r²SCAN+rVV10 predicts that an YInO3 (10-10)/GdInO3 (10-10) stack has an interface separation energy of 2.87 J/m², a shortest nearest-neighbour distance across the interface of 2.12 angstrom and an interfacial dipole of 0.06 eV. r2SCAN meta-GGA predicts that PdPt9Sb2 in P4/mmm has an ε′(633 nm) of -4.8 and a dielectric loss factor ε″ at 633 nm wavelength of 27. r²SCAN with HSE06 band edges gives an interstitial H atom (H_i) in YAB (YAl3B4O12) a (-/+) level relative to the valence band maximum of 4.14 eV and a (-/+) level's depth below the conduction band minimum of 3.23 eV. SevenNet-l3i5 (machine-learned potential) predicts that VMoTa2C4 in Pmm2 has a G_VRH of 147.4 GPa, a Young's modulus E in the Hill approximation of 364.9 GPa, a Poisson's ratio from the Hill-averaged bulk and shear moduli of 0.238, an aggregate compressional wave velocity V_P of 6.288 km s⁻¹, a v_t (polycrystal) of 3.687 km s⁻¹ and a θ_D^el of 552.9 K. r2SCAN meta-GGA gives MgZr3P4 in P2/c a plasma frequency of 3.86 eV, a square root of the mean-square Fermi velocity of 5.30 ×10⁵ m/s, an interconnect figure of merit ρλ of 19.0 ×10⁻¹⁶ Ω m², a minimum plasma frequency of 3.53 eV, a max. plasma freq. of 4.06 eV and a resistivity–mean free path product along the best axis of 16.0 ×10⁻¹⁶ Ω m². r²SCAN+rVV10 gives La4IrPdTe2 in P2/m a ΔE_f of -1.3 eV per atom. r2SCAN meta-GGA gives PdLaAs in P6_3/mmc a wavenumber of the lowest-lying optical phonon at the Brillouin zone centre (negative if imaginary) of 33.34 cm^-1. r²SCAN+rVV10 gives Li2TeCl6 in P321 a calculated density of 2.90 g/cc, an energy relative to competing phases of 21 meV per atom and a cohesive energy of the solid of 2.87 eV per atom.